Q: What does r²SCAN+rVV10 give for Sb2O5C (space group Cm, #8)?
A: The volume of the unit cell (Z = 2) is 225.4 Å³.

Task: estimate the MS0 result for the Zr-Fe-In compound ZrFe2In (space group P4/mmm, #123) (remark: doubtful).
Answer: volume of the unit cell (Z = 1) 66.50 Å³